First-principles data

[r2SCAN+DMFT at 600 K with a fixed double counting] C3 Fe2 V2 (C2/m), double counting: fixed, bands: r2scan, kelvin: 600: percentage of magnetic-ion-derived states at the poorer edge of the DMFT gap E_g, reported as 0 if E_g is zero or set by a wide band = 0.00 %
[r2SCAN+DMFT at 600 K] La2NiN2 (I4/mmm), double counting: following, bands: r2scan, kelvin: 600: percentage of magnetic-ion-derived states at the poorer edge of the DMFT gap E_g, reported as 0 if E_g is zero or set by a wide band = 0.00 %
[PBEsol+DMFT at 600 K with a fixed double counting] TiRe3 (Immm): percentage of magnetic-ion-derived states at the poorer edge of the DMFT gap E_g, reported as 0 if E_g is zero or set by a wide band = 0.00 %
[r2SCAN+DMFT at 600 K with a fixed double counting] Cr2Mn4GeSiC2 (I-42m): percentage of magnetic-ion-derived states at the poorer edge of the DMFT gap E_g, reported as 0 if E_g is zero or set by a wide band = 0.00 %
[r2SCAN+DMFT at 600 K with a fixed double counting] La5 Ru1 Tl2 (Pbam): percentage of magnetic-ion-derived states at the poorer edge of the DMFT gap E_g, reported as 0 if E_g is zero or set by a wide band = 0.00 %
[r2SCAN+DMFT at 600 K with a fixed double counting] Ga1 Ni6 Sn1 (P4/mmm): percentage of magnetic-ion-derived states at the poorer edge of the DMFT gap E_g, reported as 0 if E_g is zero or set by a wide band = 0.00 %
[PBEsol+DMFT at 600 K with a fixed double counting] L12 Fe₃Pd (Pm3̄m): percentage of magnetic-ion-derived states at the poorer edge of the DMFT gap E_g, reported as 0 if E_g is zero or set by a wide band = 0.00 %, DMFT average long-lived local moment per Fe atom = 2.32 μ_B
[PBEsol+DMFT at 600 K with a fixed double counting] Co1 Sn1 Th1 (P6̄2m), double counting: fixed, bands: pbesol, kelvin: 600: percentage of magnetic-ion-derived states at the poorer edge of the DMFT gap E_g, reported as 0 if E_g is zero or set by a wide band = 0.00 %
[r2SCAN+DMFT at 600 K with a fixed double counting] RhGa3 (Cmcm): percentage of magnetic-ion-derived states at the poorer edge of the DMFT gap E_g, reported as 0 if E_g is zero or set by a wide band = 0.00 %
[r2SCAN+DMFT at 600 K with a fixed double counting] As2 Mn1 Zn2 (Ima2): percentage of magnetic-ion-derived states at the poorer edge of the DMFT gap E_g, reported as 0 if E_g is zero or set by a wide band = 33 %, DMFT average long-lived local moment per Mn atom = 3.99 μ_B
[PBEsol+DMFT at 600 K with a fixed double counting] Cu1 S4 V2 (Fd3̄m), double counting: fixed, bands: pbesol, kelvin: 600: percentage of magnetic-ion-derived states at the poorer edge of the DMFT gap E_g, reported as 0 if E_g is zero or set by a wide band = 0.00 %
[r2SCAN+DMFT at 600 K with a fixed double counting] Hf2 N2 Ti1 (C2/m): percentage of magnetic-ion-derived states at the poorer edge of the DMFT gap E_g, reported as 0 if E_g is zero or set by a wide band = 0.00 %